[r²SCAN] YPdPt4 (F-43m): conventional cell volume (Z = 4) = 421.0 Å³
[r²SCAN] WNi2Pd5 (Pbam): conventional cell volume = 222.1 Å³, number of formula units Z = 2, volume per atom = 13.88 Å³
[GGA-PBEsol] Cu2ZnZr (Fm-3m): conventional cell volume (Z = 4) = 229.6 Å³
[r²SCAN] C2InTi3 (P6_3/mmc): conventional cell volume = 160.5 Å³, number of formula units Z = 2